Simulation summary

ordered Mg0.4Hg0.6S0.8Se0.2 (Imm2, #44)
functional: PBEsol+D3(BJ)
computed direct gap E_g,dir: 0.516 eV

CsLiCN2 (P2/c, #13), strontium replacing cesium (Sr_Cs)
functional: HSE06
charge-state transition level (1+/0) referenced to the VBM: 3.18 eV
charge-state transition level (1+/0) under the CBM: 0.84 eV
charge-state transition level (0/1−) referenced to the VBM: 3.54 eV
charge-state transition level (0/1−) under the CBM: 0.48 eV

LiPbGdSe3 (C2/m, #12)
functional: r2SCAN+rVV10
hole eff. mass (a direction): 0.34 mₑ
hole effective mass along [010]: 0.47 mₑ
out-of-plane hole effective mass (⊥ ab): 1.4 mₑ

Ag2MnSnSe4 (Pmn2_1, #31)
functional: r2SCAN+rVV10
E_above_hull: 22 meV/atom
atomization energy per atom: 3.43 eV atom⁻¹
ρ: 5.52 g/cm3
ΔH_f (incl. SOC): -0.422 eV atom⁻¹

CaAgGa3 (I4mm)
functional: PET-OMat-S (machine-learned potential)
average volume per atom: 20.7 Å^3/atom

Sb2Te3, two-dimensional crystal
functional: GLLB-SC
computed electronic band gap: 1.26 eV

KTa4BTe4 (Ima2)
functional: r²SCAN
bulk elastic modulus: 26 GPa

HfNi3 (R-3m), electrons
functional: HSE06 + SOC
Seebeck coefficient (1e+18 cm⁻³ doping, 300 K): -9 μV/K
Seebeck coefficient (1e+19 cm⁻³ doping, 300 K): -9 μV/K
Seebeck coefficient (1e+20 cm⁻³ doping, 300 K): -9 μV/K
Seebeck coefficient (1e+21 cm⁻³ doping, 300 K): -6 μV/K

GeSiSe3(201) surface (C2/m, #12)
functional: r2SCAN+D4
specific surface energy: 0.24 J m-2

ScZrCSe (P-6m2)
functional: r²SCAN
imaginary part of the interband dielectric function at 0.5 eV: 1.1
imaginary part of the interband dielectric function at 0.75 eV: 0.83
imaginary part of the interband dielectric function at 1 eV: 4.3
imaginary part of the interband dielectric function at 1.25 eV: 7.7
imaginary part of the interband dielectric function at 1.5 eV: 11
imaginary part of the interband dielectric function at 2 eV: 8.7

Tl2PbCuF6 (P-1)
functional: r²SCAN
electron effective mass m*: 11.00 mₑ

MoNiP2 (P6_3/mmc, #194)
functional: HSE06 + SOC
intrinsic thermopower at room temperature: 1 μV/K
intrinsic thermopower at 600 K: -1 μV/K

Bi2ZnZrO6 (R3, #146), conduction electrons
functional: r2SCAN + SOC
Seebeck coefficient (1e+18 cm⁻³ doping, 900 K): -706 μV/K
Seebeck coefficient (1e+19 cm⁻³ doping, 900 K): -507 μV/K
Seebeck coefficient (1e+20 cm⁻³ doping, 900 K): -311 μV/K
Seebeck coefficient (1e+21 cm⁻³ doping, 900 K): -131 μV/K

K5Li2EuF10 (Pnma, #62)
functional: HSE06
computed minimum direct band gap: 5.10 eV

film of Ag(111) on Mg2GeO4(111)
functional: r2SCAN+rVV10
closest atomic contact across the interface: 2.12 Å
interface dipole Δ: -0.774 eV

Li5NbO5 (C2/m, #12)
functional: r²SCAN
E_above_hull: 10 meV/atom
atomization energy per atom: 5.05 eV atom⁻¹
ρ: 3.24 g/cm3

SiGe(001) contacted by ReO3
functional: r²SCAN
interfacial energy: -2.83 J m-2

ordered K0.5Na0.5TlO (Cm, #8)
functional: EV93
reciprocal of the direction-averaged inverse hole effective mass: 1.592 mₑ

LaAu3Al2 (Cmmm, #65)
functional: r²SCAN
La 5d orbital occupancy per atom: 2.2
occupied La 5d band center relative to the Fermi level: -2.64 eV
La 4f orbital occupancy per atom: 0.2
occupied La 4f band center relative to the Fermi level: -2.39 eV
Au 5d orbital occupancy per atom: 9.6
occupied Au 5d band center relative to the Fermi level: -5.21 eV

Al5O3N3 (Pmm2)
functional: HSE06
ε_inf: 3.29
refractive index n: 1.81
birefringence δ: 0.060
reflectance in the transparent region below the gap: 0.084
electronic contribution to the polarizability: 12.8 Å³ per formula unit

CaInSbSe (R3m)
functional: PBEsol
Voigt–Reuss–Hill shear modulus: 5.62 GPa
polycrystalline Young's modulus (Hill): 16.06 GPa
C11: 57.88 GPa
C12: 31.69 GPa
C13: 26.47 GPa

CaPd3Ge (P4mm, #99)
functional: r²SCAN
elastic tensor component C11: 147 GPa
elastic tensor component C12: 64.4 GPa
elastic tensor component C13: 96.6 GPa
elastic tensor component C33: 179 GPa
elastic tensor component C44: 38.1 GPa
elastic tensor component C66: 45.7 GPa

LaHgO2Br (P2_1/m, #11)
functional: r2SCAN shifted to the HSE06 gap
direct-transition absorption onset at α = 1 × 10⁴ cm⁻¹: 4.13 eV
computed onset–gap separation (E_onset − E_gap): 0.26 eV
direct-transition absorption onset at α = 10 × 10⁴ cm⁻¹: 5.02 eV
α at 589 nm (direct transitions only): 0.00 per μm
ideal solar cell efficiency for a 0.5 μm thick absorber with direct absorption only: 0.0 %

Ba3BiO (Pm-3m, #221), -1% isotropic strain within the (111) plane
functional: WC
average DOS within approximately ±0.2 eV of the Fermi level: 0.466 states/eV per atom
ΔE vs. the undeformed cell: 1.515 meV/atom
direction-averaged in-plane stress σ_ip (positive for tension): -0.839 GPa

α-quartz GeO2, Cl_i migration, charge state +1
functional: CCSD(T) embedded in RPA+
remark: this method missed its lab check
migration energy E_m parallel to [0 0 1]: 0.85 eV

Ti8AgPdZn2 (I4/mmm, #139)
functional: r2SCAN+rVV10
average DOS within approximately ±0.4 eV of the Fermi level: 0.661 states/eV per atom

ordered Cs2PtSTe0.5Se0.5 (Cm, #8), pressurized to 2 GPa
functional: r²SCAN
remark: without LO-TO splitting
highest-frequency Γ mode without LO–TO splitting: 316 cm-1

BaMnAgAs2 (I-4m2, #119)
functional: r²SCAN
mean Ba Bader volume: 27.5 Å³
mean Mn Bader volume: 14.3 Å³
mean Ag Bader volume: 20.3 Å³
mean As Bader volume: 28.5 Å³

GeMo2O5 (C2/c, #15)
functional: r2SCAN+U
E_f: -1.85 eV atom⁻¹

ordered Zr1.5Ti0.5PTe2 (Pm, #6)
functional: optB88-vdW
remark: doubtful: it includes the strain energy of another functional's geometry
E_f: -1.09 eV atom⁻¹

Zr2Ni2AlSb (I-42d, #122), evaluated at temperature T = 600 K
functional: r²SCAN
a-axis lattice thermal conductivity: 6.1 W m⁻¹ K⁻¹
phonon thermal conductivity along b: 6.1 W m⁻¹ K⁻¹
lattice thermal conductivity κ_l in the c direction: 5.6 W m⁻¹ K⁻¹

Ca4(CN2)N2 (Pnma, #62), evaluated at temperature T = 300 K
functional: r²SCAN
cutoff frequency for 50% of the phonon heat transport: 87 cm-1
cutoff frequency for 90% of the phonon heat transport: 248 cm-1